First-principles data

Calculations on Ag2HgZn2 [No. 139] with r2SCAN+rVV10 yield an atomic volume of 16.5 Å³/atom.